| Crystal | Symmetry | Method | Remark | Total spin moment [μB per formula unit] |
|---|---|---|---|---|
| Ni2CoSc2Si | Cmcm, no. 63 | r²SCAN | - | 0.00 |
| Fe2CuGe | P-3m1 | r²SCAN | - | 5.18 |
| TiF4 | I4/mmm, no. 139 | r2SCAN+U | - | 0.00 |
| Ir2LaB2C | I4/mmm, no. 139 | GGA-PBE | - | 0.00 |
| BeGeN2 | I-42d | r2SCAN+rVV10 | - | 0.00 |
| PdRaF4 | Cmc2_1, no. 36 | r²SCAN | - | 0.00 |
| Cu2Al2HfSnO8 | Imm2 | DFT-LDA | - | 0.32 |
| GaSeBr | Pnma | r2SCAN+rVV10 | - | 0.00 |
| Ni3Sr6NaO12 | R32, no. 155 | r²SCAN | the magnetic order is undecided | 3.00 |
| GaFePdHf | F-43m, no. 216 | GGA-PBEsol | not the ground state | 0.92 |
| Cu7Co | Fm-3m, no. 225 | AM05 | not the ground state | 0.98 |
| KOsOCl4 | P-1 | HSE06+D3(BJ) | another spin order may be lower | 1.00 |
| Al3TiLa2O9 | Cmmm, no. 65 | GGA-PBE | another spin order may be lower | 1.00 |
| RbPbPdF6 | Imma | r²SCAN | - | 0.00 |
| Ru2ZnSi | Fm-3m | r²SCAN | - | 0.00 |
| VO2F | P2/c, no. 13 | r2SCAN+rVV10 | - | 0.00 |
| FePd | R-3m | GGA-PBE | - | 3.2 |
| MnW3Se8 | R-3m, no. 166 | OFR2 | another spin order may be lower | 2.04 |
| Cu2BaO2 | I4_1/amd, no. 141 | HSE | - | 0.00 |
| BaBF10P | P-62m, no. 189 | r²SCAN | - | 0.00 |
| RbMgSbO4·6H2O | Pmn2_1, no. 31 | r2SCAN+rVV10 | - | 0.00 |
| Re4Mo3Nb | Im-3m, no. 229 | r²SCAN | - | 0.00 |
| TiZr2N3 | Immm, no. 71 | r²SCAN | - | 0.00 |
| ThPtTe | P4/nmm, no. 129 | r2SCAN+rVV10 | - | 0.00 |